Calculated properties

crystal & space group & functional & remark & highest zone-center phonon [cm-1] \\
\hline
Na3Au & Fm-3m & PET-OMat-S (machine-learned potential) & without LO-TO splitting & 158 \\
Ba2CaCl6 & P-62m & r2SCAN+rVV10 & without LO-TO splitting & 243 \\